According to DFT (r2SCAN), Ti3VPt4Si4 (P-43m) has a cell volume V of 200.4 Å³ and a number of formula units Z of 1. At the r²SCAN+rVV10 level, triclinic C10H14N2O4S (P-1) shows a unit cell volume of 590.2 Å³ and a number of formula units Z of 2. According to DFT-PBEsol, orthorhombic ZrSn2 (Fddd) has a volume of the unit cell (Z = 8) of 538.4 Å³. At the DFT (r2SCAN) level, tetragonal HgZnSb (P4/nmm) shows a unit cell volume (6 atoms) of 155.6 Å³ and a volume per atom of 25.94 Å³. At the DFT (r2SCAN) level, tetragonal MnIr2Ga4 (I41/a) shows a volume of the conventional unit cell (28 atoms) of 463.1 Å³ and a volume per atom of 16.54 Å³. According to DFT-PBEsol, monoclinic WAs2 (tungsten diarsenide) (C2/m) has a unit-cell volume of 191.5 Å³, a number of atoms in the cell of 12 and a volume per atom of 15.96 Å³. According to r²SCAN+rVV10, Mg4NCl5 (C2/m) has a unit cell volume (20 atoms) of 363.8 Å³. According to optB86b-vdW, ilmenite-type calcium metastannate has a unit cell volume (hexagonal axes, 30 atoms) of 404.1 Å³ and a volume per atom of 13.47 Å³. At the DFT (r2SCAN) level, monoclinic Tb2Pt6Ga (C2/m) shows a unit-cell volume (Z = 2) of 325.3 Å³. At the DFT (r2SCAN) level, CaHf15O31 (P1) shows a unit-cell volume (47 atoms) of 562.1 Å³. At the r²SCAN+rVV10 level, Cs2Hg2SnCl4 (I4/mmm) shows a cell volume of 567.4 Å³ and a number of atoms in the cell of 18. According to DFT-PBE, orthorhombic BaTe (barium monotelluride) (Cmcm) has a unit cell volume (Z = 4) of 329.7 Å³. According to DFT-PBEsol, tetragonal Ir4BeZn2Ga (P4/mmm) has a volume of the unit cell of 102.6 Å³ and a number of formula units Z of 1. At the rev-vdW-DF2 level, trigonal ZrTiS4 (P-3m1) shows a cell volume of 124.3 Å³ and a number of atoms in the cell of 6. According to MACE-MPA-0 (machine-learned potential), monoclinic AlGa3As4 (Cm) has a cell volume V of 377.0 Å³ and a number of formula units Z of 2. According to DFT-PBEsol, Sn2Si2CGe3 (Amm2) has a volume of the conventional unit cell (Z = 2) of 340.7 Å³.